Compound  Symmetry  Functional  Result
FeTa4P  P4/mcc  r²SCAN  volume of the unit cell 187.3 Å³; number of formula units Z 2; volume per atom 15.61 Å³
Si4C  C2/m  PET-OMAD-S (machine-learned potential)  cell volume V 321.2 Å³; number of atoms in the cell 20
Bi4Hg3CdAs4  P3m1  r²SCAN  unit cell volume 337.7 Å³; number of formula units Z 1
Nb2TiC3  Immm  PBEsol  unit cell volume 127.9 Å³; number of atoms in the cell 12